Calculated properties

formula & space group & theory & result \\
\hline
AuScCl4 & C2/m & PET-OMat-S+D3(BJ) (machine-learned potential) & volume of the conventional unit cell 315.8 Å³; number of atoms in the cell 12; volume per atom 26.32 Å³ \\
Pt₅HgP & P4/mmm & DFT-PBE & conventional cell volume (7 atoms) 114.1 Å³; volume per atom 16.30 Å³ \\
Ti₅CuSb₃ & P6₃/mcm & DFT-r2SCAN & volume of the unit cell (Z = 2) 314.6 Å³ \\
LaGa₃B₄O₁₂ & R32 & DFT-PBE & volume of the unit cell (hexagonal axes) 615.3 Å³; number of atoms in the cell 60 \\
WSb₂O₆ & P-1 & r²SCANh & unit cell volume (36 atoms) 510.8 Å³ \\
Pb₄Ho₃LuO₁₄ & R-3m & DFT-r2SCAN & volume of the conventional unit cell (hexagonal axes) 897.6 Å³; number of formula units Z 3; volume per atom 13.60 Å³ \\
Ti₆PdSn₂ & P-62m & HSEsol & unit cell volume (Z = 1) 156.1 Å³; volume per atom 17.35 Å³ \\
monoclinic Fe₄Al₁₃ & - & DFT (LDA) & cell volume V (Z = 6) 1393 Å³ \\
BaLa₂Co & P-3m1 & MACE-MPA-0 (machine-learned potential) & cell volume (Z = 1) 147.2 Å³ \\
Fe₈O₉(OH)₆ & C2 & HSE06+D3 & conventional cell volume (Z = 2) 516.8 Å³ \\
Sc₈Hf₂N₉ & R-3m & DFT-r2SCAN & cell volume V (hexagonal axes, Z = 3) 685.1 Å³; volume per atom 12.02 Å³ \\
TaV₅Rh₂ & P-4m2 & DFT-r2SCAN & unit cell volume 112.2 Å³; number of formula units Z 1 \\
Hf₄N & Pm-3m & DFT (LDA) & cell volume (5 atoms) 84.97 Å³ \\
Mn₃Zn₁₁ & Immm & DFT-PBEsol & cell volume V (28 atoms) 390.3 Å³ \\
Sc₆Co₂Te & Immm & DFT-r2SCAN & cell volume V (36 atoms) 738.7 Å³; volume per atom 20.52 Å³ \\
ZrPt₂ & I4/mmm & r²SCAN+D3(BJ)+SOC & unit cell volume 103.0 Å³; number of formula units Z 2; volume per atom 17.17 Å³ \\